{"formula": "Lu11Y5O24", "sg": "C2", "xc": "r²SCAN", "bulk over shear modulus": 2.22, "longitudinal sound speed [km/s]": 5.63, "transverse sound speed [km/s]": 2.99, "mean sound speed [km/s]": 3.34, "Debye temperature [K]": 411, "minimum lattice thermal conductivity [W/(m K)]": 1.1}